DFT results

Task: estimate the r2SCAN meta-GGA result for monoclinic Zn₃Ni₂Ca₄ (#12).
Answer: width of the hyperbolic region 0.00 eV and average interband contribution to Im(ε) in the 800–2500 nm range 38

Task: estimate the r2SCAN meta-GGA result for hexagonal GaNi₄Y (#187).
Answer: width of the hyperbolic region 0.00 eV and average interband contribution to Im(ε) in the 800–2500 nm range 51